With r²SCAN, we obtain for ZnSnCl6 in P312, no. 149 a conduction-band effective mass of 0.31 m₀.
With PBEsol, we obtain for SrC2 in P-1 (started as P-1 (form 2)) a relative permittivity ε_r (electronic contribution, averaged over directions) of 3.725 and a static refractive index n(0) averaged over directions of 1.930.
Calculations on holes in Sr4Zn3F14 in P-62m with r2SCAN + spin-orbit coupling (remark: The holes are so heavy that they may hop rather than move in bands, which the calculation assumes) yield a maximum S²σ/τ at 300 K of 8.4 ×10¹⁰ W/(m K² s), a maximum S²σ/τ at 600 K of 10 ×10¹⁰ W/(m K² s) and a maximum S²σ/τ at 900 K of 10 ×10¹⁰ W/(m K² s).
Calculations on crystalline Zr3NbC4/ZrO2 with r²SCAN (remark: a learned potential made the glass) yield a work function of the separated electrode of 3.313 eV and an unrelaxed W_sep of 1.946 J m-2.
With r²SCAN, we obtain for Li2AgF6 in P42/mnm, no. 136 an energy above the hull (EAH) of 0.0 meV atom⁻¹, a cohesive energy E_c of 3.23 eV per atom and a crystal density of 3.89 g/cm^3.
Calculations on SnTeO4 in Pnc2, no. 30 with r²SCAN yield a number of 5p electrons per tellurium atom in filled states of 1.8, a Te 5p-band center vs. VBM (occupied states) of -5.33 eV, a number of 2p electrons per oxygen atom in filled states of 5.0 and an O 2p-band center vs. VBM (occupied states) of -3.44 eV.
Calculations on Ba2P2S6 in P21/c, no. 14 with r2SCAN+rVV10 and r2SCAN yield a most intense Raman peak of 385 cm^-1, a percentage share of the strongest Raman line in the spectrum's area of 31, a Raman efficiency dS/dΩ of the most intense line of 840 ×10⁻⁹ per cm per sr, a Raman efficiency summed over all modes of 2700 ×10⁻⁹ per cm per sr and an average electronic permittivity ε_el of 4.64.
Calculations on Sr3MgOs2O9 in P-3m1, no. 164 with r²SCAN yield a Bader partial charge averaged over Sr sites of 1.64 e, a Bader partial charge averaged over Mg sites of 1.77 e, a Bader partial charge averaged over Os sites of 2.32 e and a Bader partial charge averaged over O sites of -1.26 e.
With r2SCAN+rVV10, we obtain for KTl2VSe4 in I-42m, no. 121 an energy above the hull (EAH) of 4 meV atom⁻¹, a cohesive energy E_c of 3.51 eV per atom, a crystal density of 5.81 g/cm^3 and a formation energy with SOC of -0.803 eV per atom.
Calculations on defect chalcopyrite HgGa2S4 with r²SCAN yield a minimum gallium–sulfur bond distance d_min of 2.29 Å and a minimum mercury–sulfur bond distance d_min of 2.56 Å.
Calculations on Na2BaRuF8 in P2/m, no. 10 with r²SCAN yield a minimum ruthenium–fluorine bond distance d_min of 1.89 Å, a minimum sodium–fluorine bond distance d_min of 2.28 Å and a minimum barium–fluorine bond distance d_min of 2.55 Å.
Calculations on Rh3Ir2Zn in P4/mmm, no. 123 with r²SCAN yield a L* value of 90, a CIELAB a* of -2, a yellowness (b*) of 3 and a CIELAB chroma of 4.